DFT results

crystal & symmetry & case & theory & result & lab value \\
\hline
roquesite (CuInS₂) & - & - & r2SCAN+SOC & valence-band spin-orbit splitting ΔSO 0.056 eV; valence-band spin splitting Δv 0.00 meV; spin splitting ΔCB 0.00 meV; spin-splitting coefficient α for conduction electrons 0.10 eV Å & - \\
barium cobalt rhenium oxide Ba₄CoRe₂O₁₂ & R3̄m & - & r2SCAN+U & F_vib(50 K) 58 meV atom⁻¹; F_vib(100 K) 56 meV atom⁻¹; F_vib(200 K) 43 meV atom⁻¹; F_vib(298 K) 23 meV atom⁻¹; F_vib(600 K) -78 meV atom⁻¹; F_vib(1000 K) -268 meV atom⁻¹ & - \\
lithium magnesium bromide Li₂MgBr₄ & Cmmm & - & r2SCAN shifted to the HSE06 gap & long-wavelength refractive index 1.81; clamped-ion dielectric permittivity ε(∞) 3.28; index of refraction n for 589 nm light 1.84; double refraction at long wavelengths 0.010; optical birefringence at 589 nm 0.011; Abbe's number 38 & - \\
Ca₄PdAg₃ intermetallic & P4/mmm & - & r2SCAN meta-GGA & EFG Vzz (Pd) -1.56 ×10²¹ V/m²; EFG asymmetry (Pd) 0.00; Pd quadrupolar coupling magnitude 25.0 MHz; highest NQR transition frequency for Pd 7.49 MHz & - \\
Eu2BiS4 & Pnma & - & r2SCAN meta-GGA & DOS at EF with SOC 1.14 per eV per atom & - \\
potassium nickel neptunium oxide K₃NiNp₂O₉ & P3m1 & - & r2SCAN+U & average Bader charge of K 0.85 e; average Bader charge of Ni 1.40 e; average Bader charge of Np 2.85 e; average Bader charge of O -1.07 e & - \\
LaGaAl intermetallic & P6̄m2 & - & DFT (PBEsol) & mean density of states in a window of roughly ±0.2 eV centred on EF 0.646 states/eV per atom; average band velocity magnitude at EF 4.063 10⁵ m/s; G_Hill 51.41 GPa; VRH-averaged elastic modulus E 123.4 GPa; c11 155.6 GPa; c12 39.21 GPa & - \\
Ca₂NF & R3̄m & - & r2SCAN meta-GGA & distance to the convex hull 0.0 meV atom⁻¹; cohesive energy (E_coh) 4.72 eV atom⁻¹; volumetric mass density 3.07 g/cc & - \\
sodium lithium gallium iodide Na₂LiGaI₄ & P2/m & - & HSE06 hybrid DFT & theoretical direct gap Eg^dir 3.56 eV; theoretical band gap with SOC 3.43 eV; theoretical lowest direct bandgap including spin-orbit interaction 3.48 eV & - \\
SeO₂ & Cc & - & r2SCAN+rVV10 shifted to the HSE06 gap & index of refraction at 589 nm for light polarized 28° from the c-axis 1.88; 589 nm refractive index along an indicatrix axis inclined at 56° to a 2.05; index of refraction for b-polarized light (589 nm) 2.06 & SeO2 (P42/mbc): refractive index = 1.76 (at 589 nm, in the basal plane) \\
scandium magnesium nitride ScMg₈N₂ & P3̄m1 & - & r2SCAN meta-GGA & average volume per atom 18.4 Å^3/atom & - \\
Tl₅Se₂Cl & P4/ncc & - & r2SCAN+rVV10 & average Bader volume of Tl 29.0 Å^3; average Bader volume of Se 30.5 Å^3; average Bader volume of Cl 28.4 Å^3 & - \\
Sc₈RuIr₂ intermetallic & C2/m & - & r2SCAN meta-GGA & B0 94 GPa & - \\
cesium gallium telluride CsGaTe₂ & C2/c & on the lattice of CsGaSe2 & DFT (PBEsol) & theoretical band-gap energy 0.98 eV & - \\
barium plutonium zirconium oxide Ba₃PuZr₂O₉ & P3̄m1 & - & r2SCAN shifted to the HSE06 gap & refractive index perpendicular to the c axis at 589 nm 1.99; c-axis refractive index at 589 nm 2.01 & - \\
Cs2PdAt2Cl4 & I4/mmm & - & r2SCAN shifted to the HSE06 gap+SOC & photon energy hν at the 10 per micron onset of direct absorption 1.64 eV; η_max of an ideal 0.5 μm thick solar cell (direct transitions only) 21.6 % & - \\